DFT results

Li$_2$Sb (P$\bar{6}$2c, hexagonal), As$_\text{Sb}$ center (11-fold site), 1 in every 12 substituted | HSE06 | calculated E$_{LUMO}$ − E$_{HOMO}$ 0.000 eV